Computed values

r²SCAN predicts that Al7S10 [#155] has a volume of 22.7 Å³ per atom.

r2SCAN+U gives Na2NiPoO6 [P-31c] a nearest neighbours (Ni–O) of 1.87 Å, a nearest neighbours (Po–O) of 2.06 Å and a nearest neighbours (Na–O) of 2.29 Å.

r2SCAN+U gives BiNiO3 [#148] a plasma frequency of 1.34 eV, a rms Fermi velocity of 1.62 ×10⁵ m/s, a resistivity times mean free path of 79.5 ×10⁻¹⁶ Ω m², a lowest plasma frequency of 1.29 eV, a highest plasma frequency of 1.42 eV and a resistivity times mean free path along best axis of 60.0 ×10⁻¹⁶ Ω m².

r2SCAN+U predicts that MnTi(SO4)3 [R3c] (at 300 K) has a cubic forces at classical thermal displacements percent of harmonic of 13.

rVV10 predicts that CuBiSb [#107] (at the lattice parameters of CuInSb) has a density of states within about 0.2 eV of the Fermi level of 0.600 states/eV per atom.

r²SCAN gives Pd5As [#12] (remark: metallic, and in good metals electrons carry most of the heat) a bulk over shear modulus of 3.63, a longitudinal sound speed of 4.52 km/s, a transverse sound speed of 2.03 km/s, a mean sound speed of 2.29 km/s, a Debye temperature of 275 K and a minimum lattice thermal conductivity of 0.78 W/(m K).

r2SCAN+rVV10 predicts that Ba2GaAsO [#11] has a distance to the next valence band of 0.63 eV.

HSE06 gives CaSeO4 [#63] a theoretical least direct gap of 6.36 eV and a theoretical band gap with spin-orbit coupling of 5.93 eV.

r²SCAN predicts that Li3CeNp2Se6 [#12] has a site moments (Ce) of 1.05 μB and a site moments (Np) of 3.73 μB.

r²SCAN gives LaRuAsF [#129] a reflectance (450 nm) of 39 %, a reflectance (550 nm) of 48 %, a reflectance (633 nm) of 47 % and a reflectance (650 nm) of 47 %.

r2SCAN + SOC predicts that Zn5Se4S [P3m1] has a undoped conductivity over relaxation time (a, 900 K) of 4.7e-05 ×10¹⁸ per Ω m s.

r²SCAN predicts that Ni substituting for Co (site 3 of 3) in Co3Al4 [R3m] (8.33% Ni) has a density of states within about 0.4 eV of the Fermi level of 0.535 states/eV per atom, a spin polarisation near the Fermi level of -41.19 %, a net spin moment of the cell of 16.09 μB and a largest spin moment on one atom of 1.740 μB.

r²SCAN gives Y3MgAl8 [R3m] a unscreened plasma energy of free electrons of 3.28 eV, a least unscreened plasma energy over polarisations of 2.87 eV, a lowest plasmon of 14.40 eV, a plasmonic quality −ε1/ε2 at 633 nm of 0.03, a sunlight absorbed by an opaque piece of 37 % and a daylight through a 10 nm film of 14 %.

r2SCAN+U+rVV10 shifted to the HSE06 gap predicts that FeHBr4 [#9] has a refractive index at 589 nm (perpendicular to the ab plane) of 2.02, a refractive index at 589 nm (along a) of 2.06 and a refractive index at 589 nm (along b) of 2.23.

PBEsol gives SrCdCu4O6 [#25] (+3.6% biaxial strain in (001), no Poisson relaxation) (remark: without LO-TO splitting) a top optical phonon of 587 cm⁻¹.

r2SCAN with HSE06 band edges predicts that a S interstitial in 15R-ZnS has a unpaired electrons (charge +1) of 1, a unpaired electrons (charge 0) of 0.00 and a unpaired electrons (charge -2) of 0.00.